First-principles data

1. BaRaSr4S6 (barium radium strontium sulfide) in C2/m: DFT-HSE06 volume 29.7 Å³ per atom
2. PbCr5Se8 (lead chromium selenide) in C2/m: DFT-r2SCAN field gradient Vzz (Pb) -63.9 ×10²¹ V/m², field gradient's asymmetry (Pb) 0.37
3. KHgI3·H2O in Pna21: r2SCAN+rVV10 energy of formation -0.95 eV per atom
4. BSe2Ti6 in P-62m: DFT-r2SCAN unscreened plasma energy of free electrons 2.26 eV, least unscreened plasma energy over polarisations 1.96 eV, lowest plasmon 20.06 eV, sunlight absorbed by an opaque piece 42 %, daylight through a 10 nm film 20 %, width of hyperbolic range 0.00 eV